Computed values

hexagonal Rb2HfGe3O9 (P63/m); r2SCAN shifted to the HSE06 gap; ordinary refractive index at 589 nm 1.70; n (E ∥ c, λ = 589 nm) 1.74
tetragonal CoNi4Al5 (P4/mmm); OFR2; V/N 11.6 A^3/atom